Q: What does r2SCAN shifted to the HSE06 gap give for TlCrO4 (#62)?
A: The onset of direct absorption at 1 per μm is 3.12 eV, the calculated onset above band gap is 0.09 eV, the onset of direct absorption at 10 per μm is 3.48 eV, the direct absorption at 589 nm is 0.00 per μm and the efficiency of an ideal solar cell 0.5 μm thick by direct absorption is 3.1 %.

Q: What does r²SCAN give for CdZr2Mo (#123) (remark: doubtful)?
A: The mean Fermi velocity is 3.644 10⁵ m/s.